We ran DFT-PBE on hcp elemental tantalum and found that its cell volume (2 atoms) is 37.29 Å³.

We ran DFT (r2SCAN) on Ag2CdGeTe4 (Pc) and found that its unit-cell volume (Z = 2) is 516.5 Å³.

We ran DFT (r2SCAN) on Au2CuSbSe4 (I-42m) and found that its unit-cell volume (Z = 2) is 407.5 Å³.

We ran PET-OMat-S (machine-learned potential) on ErScAuGa intermetallic (F-43m) and found that its volume of the unit cell is 340.1 Å³, its number of formula units Z is 4 and its volume per atom is 21.26 Å³.

When K3F2Br (Immm) is calculated with hybrid DFT (HSE06), the unit-cell volume (Z = 2) is 311.1 Å³.

We ran DFT (r2SCAN) on RbKLuTaO5 (P4/nmm) and found that its unit cell volume is 287.5 Å³, its number of atoms in the cell is 18 and its volume per atom is 15.97 Å³.

When the bismuth copper telluride BiCuTe2 (P3m1) is calculated with r2SCAN+rVV10, the conventional cell volume (4 atoms) is 116.4 Å³ and the volume per atom is 29.11 Å³.

When Y3CuO6 (P-1) is calculated with DFT (r2SCAN), the unit cell volume is 128.6 Å³, the number of atoms in the cell is 10 and the volume per atom is 12.86 Å³.

When the strontium hafnium titanium oxide Sr4HfTiO8 (Cmmm) is calculated with DFT (r2SCAN), the unit cell volume is 402.6 Å³ and the number of formula units Z is 2.

We ran rVV10 on C3H5AuFN (P2_1/m) and found that its unit cell volume (22 atoms) is 232.1 Å³.

We ran DFT-PBEsol on the yttrium hafnium nitride YHfN2 (R-3m) and found that its conventional cell volume (hexagonal axes) is 151.4 Å³, its number of formula units Z is 3 and its volume per atom is 12.62 Å³.

We ran DFT-PBEsol on LaAu3In4 intermetallic (P4/mmm) and found that its cell volume V (8 atoms) is 186.5 Å³.

When the strontium lanthanum tantalum selenide Sr2LaTaSe6 (R-3) is calculated with GAM, the volume of the conventional unit cell (hexagonal axes) is 944.4 Å³ and the number of atoms in the cell is 30.

We ran r2SCAN+U+rVV10 on the cerium vanadium bromide CeVBr6 (C2/m) and found that its conventional cell volume (16 atoms) is 490.2 Å³.

We ran r2SCAN+rVV10 on the copper palladium telluride Cu3Pd3Te8 (R-3m) and found that its unit cell volume (hexagonal axes) is 1021 Å³ and its number of atoms in the cell is 42.

When Sr6Mn2TiGe3O18 (Cmmm) is calculated with DFT (r2SCAN), the cell volume is 667.2 Å³ and the number of atoms in the cell is 60.

We ran PBE+D4 on zinc-blende aluminium arsenide and found that its cell volume V is 182.5 Å³ and its number of formula units Z is 4.

We ran PET-MAD-S 1.6+D3(BJ) (machine-learned potential) on SiF4 (silicon(IV) fluoride) (C2/c) and found that its unit cell volume (20 atoms) is 283.0 Å³.

We ran DFT (r2SCAN) on TiRh2Al5 (Cm) and found that its unit cell volume is 237.1 Å³ and its number of formula units Z is 2.

When Fr2NiH4 (I4/mmm) is calculated with DFT-PBEsol, the conventional cell volume is 322.0 Å³ and the number of formula units Z is 2.

We ran HSE06+D3 on Ga8WO12Se2 (Pm) and found that its conventional cell volume is 535.0 Å³ and its number of atoms in the cell is 46.

When VSiC2 (P3m1) is calculated with PET-MAD-S 1.6 (machine-learned potential), the volume of the unit cell is 87.36 Å³ and the number of atoms in the cell is 8.

We ran hybrid DFT (HSE06) on the thallium palladium mercury chloride Tl2PdHgCl6 (C2/m) and found that its unit-cell volume (20 atoms) is 628.4 Å³.

We ran r2SCAN+rVV10 on Pb2HgO2Cl2 (C2/m) and found that its cell volume V is 301.0 Å³ and its number of atoms in the cell is 14.